Calculated properties

## Sr<sub>2</sub>TiBiO<sub>6</sub> [Fm-3m, No. 225]
PET-OMat-S (machine-learned potential) results
unit cell volume (40 atoms): 576.1 Å³

## NaKSe [F-43m, No. 216]
PET-OMat-S (machine-learned potential) results
unit-cell volume (Z = 4): 398.5 Å³